DFT results

With hybrid DFT (HSE06), we obtain for MnAcTeO$_{6}$ [#9] a calculated E$_{g}$^dir of 3.02 eV and a calculated E$_{g}$ (with SOC) of 2.88 eV.
Calculations on OsRu$_{3}$Zr$_{2}$Si$_{2}$ [#160] with DD-RSH-CAM with spin-orbit coupling yield a calculated DD-RSH-CAM minimum direct gap minus fundamental gap of 0.13 eV.
Calculations on Fe/Si (110) with r²SCAN with HSE06 band edges yield an n-SBH of 0.469 eV and a p-SBH of 0.650 eV. Experiment gives Fe on Si a Schottky barrier for electrons of 0.63 eV (single crystal, (111) face, intimate contact on vacuum-cleaved surface, J-V and photoelectric).
Calculations on IrEu$_{4}$ [#141] with DFT (r2SCAN) yield an average Bader charge of Eu of 0.62 e and an average Bader charge of Ir of -2.48 e.
With DFT (r2SCAN), we obtain for Cu$_{6}$SrP$_{2}$ [#123] an interband contribution to ε$_{2}$ at 3 eV of 8.1 and an interband contribution to ε$_{2}$ at 5 eV of 6.1.
Calculations on the (100) surface of LiSrSb [Pnma] (ending in half a plane of Sr over Li, Sb, Sb, Li, 2 Sr and Li, from the bulk band edges) with r²SCAN+rVV10 (remark: The ionisation energy lies outside the usual range, so it may be wrong) yield a CBM depth below vacuum of 0.76 eV.
With DFT-PBEsol, we obtain for the (10-10) surface of FeTaGe [#189] (5.4 Å film) a work function Φ of 4.22 eV.
With DFT (r2SCAN), we obtain for Pd$_{2}$RuZr$_{3}$Er$_{3}$ [#189] a cell volume per atom of 22.1 Å³/atom.